intermetallic Li4Bi3 (P4/mmm, No. 123) by vdW-DF3-opt2 => unit cell volume (Z = 1) 165.3 Å³
Hf2CO (P4/nmm) by DFT-PBEsol => unit cell volume (8 atoms) 95.28 Å³, volume per atom 11.91 Å³
Mg2Rh3P (magnesium rhodium phosphide) (R-3m, No. 166) by DFT-r2SCAN => unit cell volume (hexagonal axes, 18 atoms) 268.9 Å³
SrAg2 (C2/m) by DFT (LDA) => unit cell volume 281.3 Å³, number of atoms in the cell 12, volume per atom 23.44 Å³